DFT results

Compound & Symmetry & Theory & Result \\
\hline
Hf8S & P-62m & DFT-PBEsol & conventional cell volume (9 atoms) 182.6 Å³ \\
Ti3GeSi2 & Cmcm & DFT (r2SCAN) & conventional cell volume (24 atoms) 363.4 Å³ \\
Sc2CrIr5B2 & P4/mbm, #127 & DFT-PBE & conventional cell volume 271.6 Å³; number of formula units Z 2 \\
Ge3Se2Te & P3m1 & rev-vdW-DF2 & conventional cell volume 147.0 Å³; number of formula units Z 1; volume per atom 24.51 Å³ \\
La2S2HF & P-6m2, #187 & PET-MAD-S 1.6+D3(BJ) (machine-learned potential) & conventional cell volume 112.0 Å³; number of formula units Z 1 \\
AsSbI6 & R3 & SevenNet-0+D3(BJ) (machine-learned potential) & conventional cell volume (hexagonal axes) 942.6 Å³; number of formula units Z 3 \\
zinc-blende ZnS & F-43m, #216 & DFT-PBE & conventional cell volume 161.3 Å³; number of formula units Z 4 \\
TiZr2Ga2 & P4/mbm & PET-OMat-S (machine-learned potential) & conventional cell volume 191.1 Å³; number of formula units Z 2 \\
InGa2Sb3 & P3m1 & DFT-PBEsol & conventional cell volume (Z = 1) 183.7 Å³ \\
ordered ScAl0.5In2.5 & I4/mmm, #139 & DFT-PBEsol & conventional cell volume 338.9 Å³; number of atoms in the cell 16 \\
MgGeIn2O5 & P3m1 & r²SCAN+rVV10 & conventional cell volume (Z = 1) 112.6 Å³ \\
SmYCo4 & F-43m, #216 & DFT (r2SCAN) & conventional cell volume (24 atoms) 375.1 Å³ \\
Ca3Au2 & P-3m1 & optPBE-vdW & conventional cell volume 142.9 Å³; number of atoms in the cell 5; volume per atom 28.59 Å³ \\
MoNi8 & P-31m & DFT-PBE & conventional cell volume 102.0 Å³; number of atoms in the cell 9 \\
Ga6SeS5 & Cm, #8 & PBE+D3(BJ) & conventional cell volume 534.8 Å³; number of atoms in the cell 24 \\
ordered CdS0.5Se0.5 & Cm, #8 & DFT-PBE & conventional cell volume (16 atoms) 446.8 Å³ \\
CdBe3S3Se & Pmm2, #25 & DFT (LDA) & conventional cell volume (8 atoms) 133.4 Å³ \\
Ba3MgAu5 & Pnma, #62 & DFT (r2SCAN) & conventional cell volume 1027 Å³; number of atoms in the cell 36 \\
SrTe2 & I4/mcm & WC & conventional cell volume 405.2 Å³; number of formula units Z 4; volume per atom 33.76 Å³ \\
Cu2HgSnTe2Se2 & Fmm2, #42 & DFT (r2SCAN) & conventional cell volume (Z = 4) 877.1 Å³; volume per atom 27.41 Å³ \\
Mo3Ir & Pm-3n & DFT (r2SCAN) & conventional cell volume (Z = 2) 122.6 Å³; volume per atom 15.32 Å³ \\
IrRhZnGe & F-43m, #216 & PET-OMat-S (machine-learned potential) & conventional cell volume (Z = 4) 225.5 Å³ \\
ordered CoSi0.5Ge1.5 & Pn-3m, #224 & DFT-PBEsol & conventional cell volume 168.3 Å³; number of atoms in the cell 12 \\
Mg3CdZn4O8 & Pm, #6 & SevenNet-l3i5 (machine-learned potential) & conventional cell volume (16 atoms) 206.2 Å³ \\
defect chalcopyrite ZnGa2Se4 & I-4 & hybrid DFT (HSE06) & conventional cell volume 343.0 Å³; number of atoms in the cell 14 \\
Fe2Co3Ga & C2/m, #12 & PET-OMat-S (machine-learned potential) & conventional cell volume (Z = 2) 140.1 Å³; volume per atom 11.67 Å³ \\
NaScS2 & P63/mmc, #194 & DFT (LDA) & conventional cell volume 152.5 Å³; number of formula units Z 2 \\
IrOI2 & Immm & HSE06+D3(BJ) & conventional cell volume 184.5 Å³; number of atoms in the cell 8; volume per atom 23.06 Å³ \\
CsKAgSb & Ama2, #40 & DFT (r2SCAN) & conventional cell volume 622.0 Å³; number of formula units Z 4 \\
KIn(TeO3)2 & Pnma, #62 & r²SCAN+D3 & conventional cell volume (40 atoms) 630.8 Å³; volume per atom 15.77 Å³ \\
Ga5NP3As & R3m & MACE-MPA-0 (machine-learned potential) & conventional cell volume (hexagonal axes) 584.7 Å³; number of formula units Z 3 \\
Cs2FeF5 & P4/mmm, #123 & DFT-PBEsol & conventional cell volume 170.8 Å³; number of atoms in the cell 8 \\